Calculations on Na₂ScInI₄Br₂ [P1̄, No. 2] with SevenNet-l3i5 (machine-learned potential) yield a K0 of 11 GPa.
Calculations on Li₂BaSiO₄ (lithium barium orthosilicate) [P6₃cm, No. 185] with r²SCAN (remark: signs depend on the cell's orientation) yield a NLO coefficient d33 of -2.04 pm/V and a NLO coefficient d31 of 0.52 pm/V.
Calculations on Ca2Ni2Zn [C2/c] with r²SCAN yield a ħω_p (intraband, unscreened) of 3.20 eV, a lowest bare plasma energy over all polarisations of 2.80 eV, a lowest plasmon excitation energy of 6.06 eV, a localized surface plasmon resonance quality factor −ε1/ε2 at 633 nm of 0.35, an αs (opaque sample) of 40 % and a T_lum (film thickness 10 nm) of 29 %.
With r²SCAN, we obtain for Ni₄ZnSn [C2/m, No. 12] an Im ε_inter at ħω = 0.5 eV of 59, an Im ε_inter at ħω = 0.75 eV of 37, an Im ε_inter at ħω = 1 eV of 27, an Im ε_inter at ħω = 1.25 eV of 22, an Im ε_inter at ħω = 1.5 eV of 17 and an Im ε_inter at ħω = 2 eV of 11.
Calculations on USb2O6 [C2/m] with r2SCAN and r2SCAN+rVV10 yield an optical permittivity ε_opt of 5.26, an ε0 − ε∞ of 12.3, a refr. index of 2.29, a refractive index anisotropy (Δn) of 0.249, a sub-gap reflectivity R of 0.154 and an electronic part of the polarisability (αel) of 18.5 Å³ per formula unit.
Calculations on La₃InGe₂ [Immm, No. 71] with r²SCAN yield a C_abs/V of a small sphere in water (400–700 nm) of 15 μm²/μm³ and a C_abs/V of a small sphere in water (700–1350 nm) of 5.0 μm²/μm³.
With r²SCAN, we obtain for Ca₃Au₂Sn [P4/mmm, No. 123] an average atomic basin volume of calcium from Bader analysis of 14.2 Å³, an average atomic basin volume of gold from Bader analysis of 33.8 Å³ and an average atomic basin volume of tin from Bader analysis of 39.5 Å³.
With r²SCAN, we obtain for CdTeO₄ (cadmium tellurate) [Pbcn, No. 60] a crystallographic density Dx of 6.40 g/cm³, an E_hull (compound itself excluded from the hull) of -44 meV per atom and a cohesive energy of 3.64 eV per atom.
Calculations on ZrVB₄ [Pbam, No. 55] with r²SCAN yield an average Bader charge of Zr of 1.81 e, an average Bader charge of V of 1.09 e and an average Bader charge of B of -0.72 e.
With r²SCAN, we obtain for Sr4Bi3 [I-43d] a superconducting transition temperature for μ* = 0.10 of 0.59 K and a superconducting transition temperature for μ* = 0.16 of 0.13 K.
Calculations on Be(B) in Li₃BO₃ (lithium orthoborate) [P2₁/c, No. 14] with HSE (remark: further charges may be stable) yield a (0/+1) defect level above the top of the valence band of 1.14 eV, a (0/+1) defect level below the bottom of the conduction band of 6.13 eV, a (-1/0) defect level above the top of the valence band of 1.47 eV and a (-1/0) defect level below the bottom of the conduction band of 5.80 eV.
With r2SCAN+rVV10, we obtain for P-42m AgIn5Se8(001) on Fd-3m Ge(100) an interface separation energy of 0.503 J/m^2, a shortest interatomic distance across the interface of 2.60 Å and an interface dipole potential of 0.180 eV.
With r²SCAN, we obtain for Y₅AsS₄ [Immm, No. 71] a shear modulus of elasticity of 52.4 GPa, a modulus of elasticity in tension of 133 GPa, a Poisson's coefficient ν of 0.27, a crystallographic density Dx of 4.93 g/cm³, a bulk modulus of 95.2 GPa and a universal anisotropy index A^U of 1.6.
Calculations on CaMoNiP₂ [I4̄m2, No. 119] with r²SCAN yield a C11 of 195 GPa, a C12 of 78.9 GPa, a C13 of 53.0 GPa, a C33 of 69.7 GPa, a C44 of 18.6 GPa and a C66 of 88.5 GPa.
Calculations on Ti11Fe25Ge12 [P4/mmm] with r²SCAN (remark: the magnetic order is undecided) yield a maximum local magnetic moment of 2.97 Bohr magnetons, a μ_0M_s of 0.08 T, an abs(P(EF)) of 81 % and an E(lowest non-FM order) − E(FM) of 0.0 meV per magnetic atom.
Calculations on FeZn6 [Fm-3m] with GGA-PBEsol (remark: without LO-TO splitting) yield a highest optical phonon frequency at Γ of 275 1/cm.
Calculations on ZrTi2S [Cmcm] with r²SCAN yield a shear modulus of elasticity of 86.0 GPa, a modulus of elasticity in tension of 216 GPa, a Poisson's coefficient ν of 0.25, a crystallographic density Dx of 5.56 g/cm³, a bulk modulus of 145 GPa and a universal anisotropy index A^U of 0.11.
Calculations on K3CrRh2Se6 [C2/m] with r²SCAN yield a nearest-neighbour Rh–Se distance of 2.54 Å, a nearest-neighbour Cr–Se distance of 2.57 Å and a nearest-neighbour K–Se distance of 3.22 Å.
With r2SCAN+U, we obtain for MnTiO₄ [I4̄m2, No. 119] an effective mass of holes in the a–b plane of 2.9 m_e and a mh* along c of 2.0 m_e.
Calculations on Zn₃Al₂Cr₁₂Se₂₄ [I4̄m2, No. 119] with r²SCAN yield an electron effective mass of 0.45 m_e.
With r²SCAN, we obtain for LiCuSb₂Te₄ [R3m, No. 160] a crystallographic density Dx of 5.93 g/cm³, an E_hull (compound itself excluded from the hull) of 41 meV per atom and a cohesive energy of 2.73 eV per atom.
Calculations on RbNa₂NbO₄ [I4̄2m, No. 121] with r²SCAN yield a maximum phonon wavenumber of 819 1/cm, a phonon band center of 291 1/cm, a θD (from mean phonon frequency) of 558 K, a largest frequency gap in the phonon band structure of 315 1/cm, a phonon zero-point energy EZP of 54.1 meV per atom and a gravimetric heat capacity at constant volume (298 K) of 0.569 kJ/(kg K).
Calculations on TiSn3O8 [Immm] with r²SCAN yield a hole effective mass along [010] of 1.5 m_e, a mh* along c of 1.6 m_e and a hole mass along the a-axis of 2.0 m_e.
Calculations on Ba₂CaAs₂ [P2₁/c, No. 14] with r2SCAN+rVV10 yield a hole effective mass at 19° from [101] of 2.8 m_e, a hole effective mass at 9° from [101̄] of 3.2 m_e and a hole effective mass along [010] of 3.8 m_e.
With r²SCAN, we obtain for Ni6Zn5Ge [Immm] a color coordinate L* of 79, an a* of 2, a b* value of 14 and a C* value in CIELAB color space of 14.
Calculations on V4PbSiN2 [P2/m] with r²SCAN yield an E_form of -0.57 eV per atom.
With r²SCAN, we obtain for L10 MnPd [P4/mmm, No. 123] (300 K) (remark: metallic, and in good metals electrons carry most of the heat; the lattice part leaves out scattering by electrons, so may be too high) an electronic thermal conductivity at room temperature from the Wiedemann–Franz law (PBEsol) of 61 W/m-K, a lattice thermal conductivity along the a axis within a single 100 nm grain of 11 W/m-K, a lattice thermal conductivity κL of an individual 100 nm crystallite along the b axis of 11 W/m-K and a c-axis κph within one 100 nm crystallite of 8.3 W/m-K.
With r²SCAN, we obtain for BaCuF5 [Immm] an E_form of -2.74 eV per atom.
With MACE-MPA-0 (machine-learned potential), we obtain for HfTi₃Au₄ [Fmm2, No. 42] a K0 of 130 GPa.
Calculations on the rhombohedral Ni₃Se₂ (011̄2)/tetragonal AgInSe₂ (110) interface with r2SCAN+rVV10 (remark: this method failed a lab check: work of separation) yield an interface separation energy of 0.97 J/m^2.
Calculations on AuS (gold monosulfide) [C2/m, No. 12] (300 K) with r2SCAN+rVV10 yield a lattice thermal conductivity along the a axis of 2.7 W/m-K, a phonon thermal conductivity along b of 28 W/m-K and a κph ∥ c of 10 W/m-K.
Calculations on F(O) in WO(P₂O₇) [C2/m, No. 12] (Wyckoff position 4i (0.01, 0, 0.76)) with r2SCAN+rVV10 with HSE06 band edges (remark: further charges may be stable; Its formation energy is below zero at every Fermi level, so either the crystal takes up this defect in bulk, or a competing phase that would limit it isn't listed) yield a (0/+1) defect level above the top of the valence band of 2.51 eV and a (0/+1) defect level below the bottom of the conduction band of 1.08 eV.